Compound & Space group & Case & Functional & ω at 50% κ_ph accumulation (100 nm grains) [cm-1] & ω at 90% κ_ph accumulation (100 nm grains) [cm-1] \\
\hline
monoclinic AgSnO(AsO4) & C2/c, monoclinic & 300 K & r2SCAN & 74 & 284 \\